Computed values

With DFT (r2SCAN), we obtain for Dy$_3$NiAlS$_7$ (#173) a mean spins with what they induce (Ni) of 1.91 μB.